{"compound": "K₃NdSm₂Se₆", "space_group": "No. 12", "method": "r2SCAN+rVV10", "density of states effective mass for electrons [m_e]": 1.3, "effective density of states for electrons at room temperature [cm^-3]": 3.8e+19, "splitting between the lowest and second-lowest conduction bands [eV]": 0.37, "hole eff. mass [m_e]": 0.72, "valence-band density-of-states effective mass [m_e]": 1.4, "valence band effective density of states Nv at room temperature [cm^-3]": 4e+19}
{"compound": "monoclinic hafnium oxide", "system": "(S_O–Vac_Hf) defect complex", "method": "hybrid DFT (HSE06)", "remark": "S_O–v_Hf can rearrange into a lower defect; the host may rearrange around v_Hf(-2)", "Eb (energy released on pairing) for (S_O-Vac_Hf)⁻² from S_O⁰ + Vac_Hf⁻² [eV]": 4.69}
{"compound": "Y₂SnSe₄", "space_group": "No. 12", "method": "HSE06 with spin–orbit coupling", "intrinsic carrier density at 600 K [cm^-3]": 5.7e+14, "intrinsic carrier density at 900 K [cm^-3]": 5.2e+16}
{"compound": "ZrTi₅W₂Zn₄", "space_group": "No. 139", "method": "DFT-PBEsol", "average DOS within approximately ±0.4 eV of the Fermi level [states/eV per atom]": 0.868, "GH [GPa]": 56.94, "polycrystalline Young's modulus (Hill) [GPa]": 150.3, "second-order elastic constant C11 [GPa]": 248.8, "second-order elastic constant C12 [GPa]": 82.19, "second-order elastic constant C13 [GPa]": 109.5}